Calculations on PdPtBr₄ (space group P4₁) with HSE06+D3 yield a cell volume V of 596.6 Å³ and a number of formula units Z of 4. Calculations on FeRh6Al5 (space group Cmmm) with DFT (r2SCAN) yield a cell volume V (24 atoms) of 317.5 Å³.